Compound, Method, Remark, k_min(300 K) in the Cahill-Pohl model [W/m-K], High-temperature amorphous limit of thermal conductivity (Cahill–Pohl) [W/m-K], Longitudinal elastic wave speed [km s⁻¹], Shear wave velocity [km s⁻¹]
"a-HfO2–Al2O3–ZrO2 (62.2 mol% HfO2, 22 mol% Al2O3, 15.9 mol% ZrO2)", r²SCAN+rVV10, a learned potential made the glass, 1.1, 1.2, 5.53, 2.91